DFT results

B2 PdCu, Si_Cu, with 12.5% silicon; r2SCAN-L; density of states within about 0.4 eV of the Fermi energy 0.304 states/eV per atom
Zr6SnPb (P-6m2), 1 + 1 superlattice; rev-vdW-DF2; density of states within about 0.4 eV of the Fermi energy 1.015 states/eV per atom
ordered BaZn₀.₅Cd₁.₅AlSi (C2); HISS+SOC; density of states within about 0.4 eV of the Fermi energy 0.241 states/eV per atom
HfTaSi (Ima2); DFT (PBEsol); density of states within about 0.4 eV of the Fermi energy 0.509 states/eV per atom; G_VRH 125.1 GPa; polycrystalline Young's modulus (Hill) 306.2 GPa; Poisson's ratio from the Hill-averaged bulk and shear moduli 0.224; polycrystalline longitudinal elastic wave velocity vl 5.256 km/s; speed of sound (shear waves, polycrystal) 3.136 km/s